Calculated properties

* WCo7 [Fm-3m]: r2SCAN meta-GGA distance to the convex hull 176 meV per atom, cohesive energy (E_coh) 4.96 eV/atom, N(E_F) 0.90 per eV per atom, unrenormalized Sommerfeld coefficient γ_0 16.96 mJ/(mol K²), calculated density 11.12 g/cm3, formation energy E_f calculated with spin–orbit coupling (SOC) 0.177 eV/atom
* Zr2Pd2AgAuIn2 [P-4m2]: r2SCAN meta-GGA distance to the convex hull 48 meV per atom, cohesive energy (E_coh) 4.39 eV/atom, N(E_F) 0.39 per eV per atom, unrenormalized Sommerfeld coefficient γ_0 7.36 mJ/(mol K²), calculated density 10.4 g/cm3, formation energy E_f calculated with spin–orbit coupling (SOC) -0.566 eV/atom
* Sc4Ni2CuZn [R-3m]: r2SCAN meta-GGA distance to the convex hull 16 meV per atom, cohesive energy (E_coh) 4.24 eV/atom, N(E_F) 0.63 per eV per atom, unrenormalized Sommerfeld coefficient γ_0 11.92 mJ/(mol K²), calculated density 5.33 g/cm3
* Sr2IrPtSn4 [Amm2]: r2SCAN meta-GGA distance to the convex hull 9 meV per atom, cohesive energy (E_coh) 4.38 eV/atom, N(E_F) 0.36 per eV per atom, unrenormalized Sommerfeld coefficient γ_0 6.88 mJ/(mol K²), calculated density 8.68 g/cm3, formation energy E_f calculated with spin–orbit coupling (SOC) -0.686 eV/atom
* PdGa12Al6 [R-3]: r2SCAN meta-GGA distance to the convex hull 137 meV per atom, cohesive energy (E_coh) 3.12 eV/atom, N(E_F) 0.33 per eV per atom, unrenormalized Sommerfeld coefficient γ_0 14.6 mJ/(mol K²), calculated density 5.30 g/cm3
* Sc2Fe2GeSiB [Cm]: r2SCAN meta-GGA distance to the convex hull 166 meV per atom, cohesive energy (E_coh) 5.08 eV/atom, N(E_F) 0.40 per eV per atom, unrenormalized Sommerfeld coefficient γ_0 6.51 mJ/(mol K²), calculated density 5.12 g/cm3
* RhPt2Bi4 [C2/m]: r2SCAN meta-GGA distance to the convex hull 0.0 meV per atom, cohesive energy (E_coh) 3.96 eV/atom, N(E_F) 0.44 per eV per atom, unrenormalized Sommerfeld coefficient γ_0 7.21 mJ/(mol K²), calculated density 13.01 g/cm3, formation energy E_f calculated with spin–orbit coupling (SOC) -0.164 eV/atom
* TmMn6Ga2Sn4 [P6/mmm]: r2SCAN meta-GGA distance to the convex hull 7 meV per atom, N(E_F) 0.60 per eV per atom, unrenormalized Sommerfeld coefficient γ_0 18.3 mJ/(mol K²), calculated density 7.90 g/cm3, total magnetic moment μ_tot excluding 4f electrons 0.00 μB per formula unit
* Ba3YHf2O9 [P-3m1]: r2SCAN meta-GGA distance to the convex hull 57 meV per atom, cohesive energy (E_coh) 6.66 eV/atom, N(E_F) 0.40 per eV per atom, unrenormalized Sommerfeld coefficient γ_0 14.0 mJ/(mol K²), calculated density 7.18 g/cm3, formation energy E_f calculated with spin–orbit coupling (SOC) -3.423 eV/atom
* Ti4MnCo5 [P4/mmm]: r2SCAN meta-GGA distance to the convex hull 19 meV per atom, cohesive energy (E_coh) 4.95 eV/atom, N(E_F) 0.44 per eV per atom, unrenormalized Sommerfeld coefficient γ_0 10.5 mJ/(mol K²), calculated density 6.88 g/cm3
* LaRhSe [P3m1]: r2SCAN meta-GGA distance to the convex hull 110 meV per atom, cohesive energy (E_coh) 5.41 eV/atom, N(E_F) 0.10 per eV per atom, unrenormalized Sommerfeld coefficient γ_0 0.72 mJ/(mol K²), calculated density 8.24 g/cm3
* Fe2CrGa [F-43m]: r2SCAN meta-GGA distance to the convex hull 111 meV per atom, cohesive energy (E_coh) 3.91 eV/atom, N(E_F) 0.80 per eV per atom, unrenormalized Sommerfeld coefficient γ_0 7.52 mJ/(mol K²), calculated density 7.65 g/cm3
* Zr2Mo [Cmcm]: r2SCAN meta-GGA distance to the convex hull 104 meV per atom, cohesive energy (E_coh) 5.63 eV/atom, N(E_F) 1.02 per eV per atom, unrenormalized Sommerfeld coefficient γ_0 7.17 mJ/(mol K²), calculated density 7.57 g/cm3
* Mg4PdZn3 [P4/mmm]: r2SCAN meta-GGA distance to the convex hull 56 meV per atom, cohesive energy (E_coh) 2.17 eV/atom, N(E_F) 0.28 per eV per atom, unrenormalized Sommerfeld coefficient γ_0 5.20 mJ/(mol K²), calculated density 4.91 g/cm3
* BaAlSn3 [I4mm]: r2SCAN meta-GGA distance to the convex hull 58 meV per atom, cohesive energy (E_coh) 3.44 eV/atom, N(E_F) 0.35 per eV per atom, unrenormalized Sommerfeld coefficient γ_0 4.10 mJ/(mol K²), calculated density 5.81 g/cm3, formation energy E_f calculated with spin–orbit coupling (SOC) -0.360 eV/atom
* Rb3Cu8S6 [C2/m]: r2SCAN meta-GGA distance to the convex hull 27 meV per atom, cohesive energy (E_coh) 3.62 eV/atom, N(E_F) 0.34 per eV per atom, unrenormalized Sommerfeld coefficient γ_0 13.6 mJ/(mol K²), calculated density 4.87 g/cm3
* La10As3Se7 [C2/m]: r2SCAN+rVV10 distance to the convex hull 1 meV per atom, cohesive energy (E_coh) 5.70 eV/atom, N(E_F) 0.46 per eV per atom, unrenormalized Sommerfeld coefficient γ_0 21.6 mJ/(mol K²), calculated density 6.31 g/cm3
* V3Mo2Au [P4/mmm]: r2SCAN meta-GGA distance to the convex hull 47 meV per atom, cohesive energy (E_coh) 4.87 eV/atom, N(E_F) 0.62 per eV per atom, unrenormalized Sommerfeld coefficient γ_0 8.76 mJ/(mol K²), calculated density 10.09 g/cm3, formation energy E_f calculated with spin–orbit coupling (SOC) -0.102 eV/atom
* CaOs2P2 [I4/mmm]: r2SCAN meta-GGA distance to the convex hull 0.0 meV per atom, cohesive energy (E_coh) 5.76 eV/atom, N(E_F) 0.26 per eV per atom, unrenormalized Sommerfeld coefficient γ_0 3.05 mJ/(mol K²), calculated density 9.87 g/cm3, formation energy E_f calculated with spin–orbit coupling (SOC) -0.710 eV/atom
* Li3Ba2HgSb4 [P-4m2]: r2SCAN+rVV10 distance to the convex hull 0.0 meV per atom, cohesive energy (E_coh) 3.01 eV/atom, N(E_F) 0.08 per eV per atom, unrenormalized Sommerfeld coefficient γ_0 1.9 mJ/(mol K²), calculated density 6.13 g/cm3, formation energy E_f calculated with spin–orbit coupling (SOC) -0.896 eV/atom
* CaPdPtGe2 [P4/nmm]: r2SCAN meta-GGA distance to the convex hull 0.0 meV per atom, cohesive energy (E_coh) 4.72 eV/atom, N(E_F) 0.43 per eV per atom, unrenormalized Sommerfeld coefficient γ_0 5.05 mJ/(mol K²), calculated density 8.60 g/cm3, formation energy E_f calculated with spin–orbit coupling (SOC) -0.785 eV/atom
* CmO2 [Fm-3m]: r2SCAN meta-GGA distance to the convex hull 0.0 meV per atom, cohesive energy (E_coh) 6.18 eV/atom, N(E_F) 0.64 per eV per atom, unrenormalized Sommerfeld coefficient γ_0 1.82 ×10⁻⁴ k_B/K per atom, calculated density 11.64 g/cm3, M_tot 6 μB per formula unit
* TiMo2Cr2 [Cmcm]: r2SCAN meta-GGA distance to the convex hull 171 meV per atom, cohesive energy (E_coh) 4.50 eV/atom, N(E_F) 0.71 per eV per atom, unrenormalized Sommerfeld coefficient γ_0 8.35 mJ/(mol K²), calculated density 8.07 g/cm3
* Mg2RhIn [I-4m2]: r2SCAN meta-GGA distance to the convex hull 46 meV per atom, cohesive energy (E_coh) 3.20 eV/atom, N(E_F) 0.33 per eV per atom, unrenormalized Sommerfeld coefficient γ_0 3.12 mJ/(mol K²), calculated density 6.31 g/cm3
* Zr2TiZn [P4/mmm]: r2SCAN meta-GGA distance to the convex hull 52 meV per atom, cohesive energy (E_coh) 4.49 eV/atom, N(E_F) 0.72 per eV per atom, unrenormalized Sommerfeld coefficient γ_0 6.80 mJ/(mol K²), calculated density 6.41 g/cm3
* GdB4 [P4/mbm]: r2SCAN meta-GGA distance to the convex hull 0.0 meV per atom, cohesive energy (E_coh) 6.40 eV/atom, N(E_F) 0.10 per eV per atom, unrenormalized Sommerfeld coefficient γ_0 1.15 mJ/(mol K²), calculated density 6.47 g/cm3 [expt.: density = 6.44 g/cm³ (X-ray lattice parameters)]
* Y2Rh5InGe2 [P4/mbm]: r2SCAN meta-GGA distance to the convex hull 6 meV per atom, cohesive energy (E_coh) 5.42 eV/atom, N(E_F) 0.24 per eV per atom, unrenormalized Sommerfeld coefficient γ_0 5.6 mJ/(mol K²), calculated density 9.21 g/cm3
* Hf2NbC3 [P-3m1]: r2SCAN meta-GGA distance to the convex hull 0.0 meV per atom, cohesive energy (E_coh) 7.95 eV/atom, N(E_F) 0.25 per eV per atom, unrenormalized Sommerfeld coefficient γ_0 3.48 mJ/(mol K²), calculated density 11.17 g/cm3, formation energy E_f calculated with spin–orbit coupling (SOC) -0.953 eV/atom
* MnCuAu6 [C2/m]: r2SCAN meta-GGA distance to the convex hull 21 meV per atom, cohesive energy (E_coh) 3.58 eV/atom, N(E_F) 0.32 per eV per atom, unrenormalized Sommerfeld coefficient γ_0 6.00 mJ/(mol K²), calculated density 16.31 g/cm3, formation energy E_f calculated with spin–orbit coupling (SOC) -0.132 eV/atom
* Ta4Nb5W2 [P-1]: r2SCAN meta-GGA distance to the convex hull 26 meV per atom, cohesive energy (E_coh) 7.28 eV/atom, N(E_F) 1.09 per eV per atom, unrenormalized Sommerfeld coefficient γ_0 28.4 mJ/(mol K²), calculated density 13.38 g/cm3, formation energy E_f calculated with spin–orbit coupling (SOC) -0.015 eV/atom
* Sc3Ir4Zn [R-3m]: r2SCAN meta-GGA distance to the convex hull 14 meV per atom, cohesive energy (E_coh) 6.16 eV/atom, N(E_F) 0.36 per eV per atom, unrenormalized Sommerfeld coefficient γ_0 6.80 mJ/(mol K²), calculated density 12.76 g/cm3, formation energy E_f calculated with spin–orbit coupling (SOC) -0.880 eV/atom
* Sc8CP3S4 [R-3m]: r2SCAN meta-GGA distance to the convex hull 28 meV per atom, cohesive energy (E_coh) 5.71 eV/atom, N(E_F) 0.33 per eV per atom, unrenormalized Sommerfeld coefficient γ_0 12.3 mJ/(mol K²), calculated density 3.50 g/cm3